compound, symmetry, case, theory, result
monoclinic TiV4Mo, P21/m, -, DFT (r2SCAN), ρλ along the worst axis 26.7 ×10⁻¹⁶ Ω m²
tetragonal SrCu2AlSe4, I-42m, -, DFT (r2SCAN), real permittivity ε′ at 633 nm 5.9; ε″(633 nm) 2.7
monoclinic Ca6Cu2Si7, C2/m, -, DFT (r2SCAN), interband part of Im ε(ω) at a photon energy of 0.5 eV 31; interband part of Im ε(ω) at a photon energy of 0.75 eV 16; interband part of Im ε(ω) at a photon energy of 1 eV 14; interband part of Im ε(ω) at a photon energy of 1.25 eV 12; interband part of Im ε(ω) at a photon energy of 1.5 eV 11; interband part of Im ε(ω) at a photon energy of 2 eV 13
Ni2Sc2O7, Fd-3m, electrons, HSE06+SOC, peak relaxation-time-normalized power factor at 300 K 7.7 ×10¹⁰ W/(m K² s); peak relaxation-time-normalized power factor at 600 K 20 ×10¹⁰ W/(m K² s); peak relaxation-time-normalized power factor at 900 K 32 ×10¹⁰ W/(m K² s)
NaInSn2Br8, P2/m, -, r2SCAN+rVV10, modulus of the indium nuclear quadrupole coupling e²Qq/h 33.8 MHz; highest NQR transition frequency for In 5.35 MHz; Vzz(Sn) -3.79 ×10²¹ V/m²; EFG asymmetry parameter η at the Sn site 0.65
orthorhombic Ni5Ge, Cmmm, -, DFT (r2SCAN), real permittivity ε′ at 633 nm -10; ε″(633 nm) 23
NdPtAl, Pnma, -, DFT (r2SCAN), elastic stiffness constant C44 55.2 GPa; elastic stiffness constant C55 22.6 GPa; elastic stiffness constant C66 31.6 GPa
monoclinic Ca6As2PN, P21/c, -, r2SCAN+rVV10 shifted to the HSE06 gap, RI (long-wavelength limit) 2.71; optical dielectric constant 7.36; n(589 nm) 3.29; birefringence in the long-wavelength limit 0.068; birefringence at 589 nm 0.209; energy at which direct absorption first reaches 1 per micrometre 2.04 eV